Computed values

At the LDA level, TiWCu in P4/nmm, #129 shows a shear modulus μ of 95 GPa and a Young's modulus of 248 GPa.
At the HSE06 level, C24H24N2O8 in P-1, #2 shows a calculated min. direct gap of 3.32 eV and a calculated Eg (with SOC) of 3.26 eV.